Compound, Space group, Functional, Remark, Result
Al6P3As2Sb, Cm, PBEsol, doubtful: it relaxed to a cell whose proportions differ from the given one's by over 8%, unit cell volume (24 atoms) 541.9 Å³
hexagonal Sr3BO3As, P63/mmc, r2SCAN+rVV10, -, unit cell volume 310.1 Å³; number of atoms in the cell 16